| Crystal | Symmetry | Functional | Result |
|---|---|---|---|
| intermetallic Ti5NbRh2 | I4/mmm, No. 139 | r2SCAN meta-GGA | E_above_hull 68 meV/atom; cohesive energy 5.52 eV/atom; DOS at EF 0.76 per eV per atom; band-structure Sommerfeld coefficient γ_band 14.32 mJ/(mol K²); density 7.10 g cm⁻³ |
| La2HgGe2 | P4/mbm | r2SCAN meta-GGA | E_above_hull 0.0 meV/atom; cohesive energy 4.03 eV/atom; DOS at EF 0.51 per eV per atom; band-structure Sommerfeld coefficient γ_band 6.00 mJ/(mol K²); density 7.85 g cm⁻³; formation energy with SOC -0.824 eV/atom |
| gold tin antimonide AuSn4Sb5 | I4/mmm, No. 139 | r²SCAN+rVV10 | E_above_hull 66 meV/atom; cohesive energy 3.14 eV/atom; DOS at EF 0.52 per eV per atom; band-structure Sommerfeld coefficient γ_band 12.2 mJ/(mol K²); density 7.81 g cm⁻³; formation energy with SOC 0.022 eV/atom |
| intermetallic Ni4Pd5Cu | P4/mmm, No. 123 | r2SCAN meta-GGA | E_above_hull 45 meV/atom; cohesive energy 4.29 eV/atom; DOS at EF 1.12 per eV per atom; band-structure Sommerfeld coefficient γ_band 26.5 mJ/(mol K²); density 10.61 g cm⁻³ |
| strontium palladium platinum germanide Sr2PdPt4Ge3 | P-4m2, No. 115 | r2SCAN meta-GGA | E_above_hull 53 meV/atom; cohesive energy 4.98 eV/atom; DOS at EF 0.51 per eV per atom; band-structure Sommerfeld coefficient γ_band 12.1 mJ/(mol K²); density 10.78 g cm⁻³; formation energy with SOC -0.749 eV/atom |
| intermetallic Ni5Cu2Ga | I4/mmm, No. 139 | r2SCAN meta-GGA | E_above_hull 29 meV/atom; cohesive energy 4.35 eV/atom; DOS at EF 0.54 per eV per atom; band-structure Sommerfeld coefficient γ_band 10.24 mJ/(mol K²); density 9.25 g cm⁻³ |
| intermetallic Sc2MgPt4Ga | R-3m, No. 166 | r2SCAN meta-GGA | E_above_hull 57 meV/atom; cohesive energy 5.49 eV/atom; DOS at EF 0.42 per eV per atom; band-structure Sommerfeld coefficient γ_band 7.92 mJ/(mol K²); density 12.23 g cm⁻³; formation energy with SOC -1.036 eV/atom |
| intermetallic Ba3Zn8 | Immm, No. 71 | r2SCAN meta-GGA | E_above_hull 43 meV/atom; cohesive energy 1.82 eV/atom; DOS at EF 0.69 per eV per atom; band-structure Sommerfeld coefficient γ_band 17.9 mJ/(mol K²); density 5.57 g cm⁻³ |
| barium nickel phosphide Ba2NiP2 | C2/m, No. 12 | r²SCAN+rVV10 | E_above_hull 119 meV/atom; cohesive energy 4.29 eV/atom; DOS at EF 0.58 per eV per atom; band-structure Sommerfeld coefficient γ_band 6.80 mJ/(mol K²); density 5.27 g cm⁻³ |
| strontium yttrium nickel phosphide SrYNi2P2 | P6_3/mmc, No. 194 | r2SCAN meta-GGA | E_above_hull 14 meV/atom; cohesive energy 4.82 eV/atom; DOS at EF 0.30 per eV per atom; band-structure Sommerfeld coefficient γ_band 4.20 mJ/(mol K²); density 5.39 g cm⁻³ |
| lanthanum rhodium iridium silicide La2Rh3IrSi4 | P-4m2, No. 115 | r2SCAN meta-GGA | E_above_hull 47 meV/atom; cohesive energy 6.08 eV/atom; DOS at EF 0.64 per eV per atom; band-structure Sommerfeld coefficient γ_band 15.0 mJ/(mol K²); density 8.43 g cm⁻³; formation energy with SOC -1.081 eV/atom |
| intermetallic Ca2MgIr2Al | Ibam, No. 72 | r2SCAN meta-GGA | E_above_hull 42 meV/atom; cohesive energy 4.51 eV/atom; DOS at EF 0.25 per eV per atom; band-structure Sommerfeld coefficient γ_band 3.54 mJ/(mol K²); density 6.91 g cm⁻³; formation energy with SOC -0.527 eV/atom |